First-principles data

- Ti2Ta (space group P6/mmm): r2SCAN energy above the convex hull 51 meV/atom, cohesion energy 5.73 eV atom⁻¹, electronic DOS g(E<sub>F</sub>) 0.76 per eV per atom, band value of the electronic specific heat coefficient 5.37 mJ/(mol K²), theoretical density 8.67 g/cc, formation energy with SOC 0.046 eV atom⁻¹
- Pb<sub>2</sub>RuTaO<sub>6</sub> (space group P4/mmm, no. 123), +1% isotropic strain within the (110) plane: PBEsol+DMFT Sommerfeld coefficient 26.19 mJ/(mol K²)
- ZrNiZn5 (space group P4/mmm): r2SCAN energy above the convex hull 40 meV/atom, cohesion energy 2.77 eV atom⁻¹, electronic DOS g(E<sub>F</sub>) 0.37 per eV per atom, band value of the electronic specific heat coefficient 6.16 mJ/(mol K²), theoretical density 7.28 g/cc
- Sc8Ru2Au (space group Imm2): r2SCAN energy above the convex hull 23 meV/atom, cohesion energy 4.84 eV atom⁻¹, electronic DOS g(E<sub>F</sub>) 0.71 per eV per atom, band value of the electronic specific heat coefficient 18.5 mJ/(mol K²), theoretical density 5.58 g/cc, formation energy with SOC -0.467 eV atom⁻¹
- MoPd<sub>5</sub>Ag<sub>2</sub> (space group I4/mmm, no. 139): PBEsol+DMFT Sommerfeld coefficient 24.000 mJ/(mol K²)
- La<sub>2</sub>Rh<sub>3</sub>Sn<sub>5</sub> (space group Ibam, no. 72): r2SCAN energy above the convex hull 0.0 meV/atom, cohesion energy 4.84 eV atom⁻¹, electronic DOS g(E<sub>F</sub>) 0.48 per eV per atom, band value of the electronic specific heat coefficient 11.4 mJ/(mol K²), theoretical density 8.61 g/cc, formation energy with SOC -0.787 eV atom⁻¹
- LaPd<sub>9</sub>In<sub>2</sub> (space group P4/mmm, no. 123): r2SCAN energy above the convex hull 28 meV/atom, cohesion energy 4.38 eV atom⁻¹, electronic DOS g(E<sub>F</sub>) 0.54 per eV per atom, band value of the electronic specific heat coefficient 15.2 mJ/(mol K²), theoretical density 10.88 g/cc
- VW<sub>2</sub>CN<sub>2</sub> (space group C2, no. 5), at 10 GPa: PBEsol+DMFT Sommerfeld coefficient 5.802 mJ/(mol K²)
- TiWN (space group P4/nmm, no. 129): PBEsol+DMFT Sommerfeld coefficient 4.362 mJ/(mol K²)
- MnSe2Br (space group C2/m): r2SCAN+rVV10 energy above the convex hull 97 meV/atom, cohesion energy 3.20 eV atom⁻¹, electronic DOS g(E<sub>F</sub>) 0.21 per eV per atom, band value of the electronic specific heat coefficient 2.00 mJ/(mol K²), theoretical density 5.18 g/cc
- ScMo2Si2 (space group P4/mbm): PBEsol+DMFT Sommerfeld coefficient 10.005 mJ/(mol K²)
- Sr3Ir4Sn4 (space group I-43m): r2SCAN energy above the convex hull 0.0 meV/atom, cohesion energy 4.85 eV atom⁻¹, electronic DOS g(E<sub>F</sub>) 0.69 per eV per atom, band value of the electronic specific heat coefficient 17.8 mJ/(mol K²), theoretical density 9.37 g/cc, formation energy with SOC -0.571 eV atom⁻¹
- BaRhPdSn<sub>2</sub> (space group I-4m2, no. 119): r2SCAN energy above the convex hull 42 meV/atom, cohesion energy 4.29 eV atom⁻¹, electronic DOS g(E<sub>F</sub>) 0.63 per eV per atom, band value of the electronic specific heat coefficient 7.40 mJ/(mol K²), theoretical density 7.75 g/cc, formation energy with SOC -0.664 eV atom⁻¹
- Hf<sub>2</sub>NiRh<sub>5</sub> (space group Pbam, no. 55): r2SCAN energy above the convex hull 3 meV/atom, cohesion energy 6.31 eV atom⁻¹, electronic DOS g(E<sub>F</sub>) 0.69 per eV per atom, band value of the electronic specific heat coefficient 13.12 mJ/(mol K²), theoretical density 13.17 g/cc, formation energy with SOC -0.734 eV atom⁻¹
- CoSn (space group P2<sub>1</sub>/c, no. 14): PBEsol+DMFT Sommerfeld coefficient 3.002 mJ/(mol K²)
- BaRhIn<sub>2</sub> (space group Cmcm, no. 63): r2SCAN energy above the convex hull 0.0 meV/atom, cohesion energy 3.66 eV atom⁻¹, electronic DOS g(E<sub>F</sub>) 0.45 per eV per atom, band value of the electronic specific heat coefficient 4.24 mJ/(mol K²), theoretical density 7.45 g/cc